Simulation summary

Crystal	Space group	Case	Functional	Remark	Result
TaRhPdPt	I-4m2, No. 119	-	r2SCAN	-	plasma energy 4.79 eV; √⟨v_F²⟩ 4.80 ×10⁵ m/s; interconnect figure of merit ρλ 11.8 ×10⁻¹⁶ Ω m²; smallest principal plasma frequency 4.63 eV; largest principal plasma frequency 5.10 eV; resistivity–mean free path product along the best axis 10.6 ×10⁻¹⁶ Ω m²
theta-aluminum(III) oxide	-	Ga substitutional on Al paired with a vacancy on the Al sublattice (Ga_Al–V_Al)	PBE0	Ga_Al–v_Al(-3) may not be converged	(-2/-3) triple acceptor level above the valence band 2.81 eV